Simulation summary

Crystal  Symmetry  System  Method  Remark  Transition level above valence band (-1/-2) [eV]  Transition level below conduction band (-1/-2) [eV]
orthorhombic BaTiO<sub>3</sub>  Amm2  carbon on the oxygen site, site 4e at 0.5 0.24 0.27  r²SCAN with HSE06 band edges  By its imaginary polar vibration the perfect crystal would distort at 0 K, and these numbers are for the undistorted form  2.58  1.16